Calculations on Y3Co3Ga8 (Immm) with r2SCAN meta-GGA yield an electronic DOS at the Fermi energy of 0.31 per eV per atom.
With r2SCAN meta-GGA, we obtain for Sr$_3$In$_9$Sn$_2$ (Immm) an electronic DOS at the Fermi energy of 0.39 per eV per atom.
Calculations on Y$_3$Ga$_2$Sn$_3$ (Cmcm) with r2SCAN meta-GGA yield an electronic DOS at the Fermi energy of 0.29 per eV per atom.
Calculations on Ca3Ag4In4 (Immm) with r2SCAN meta-GGA yield an electronic DOS at the Fermi energy of 0.44 per eV per atom.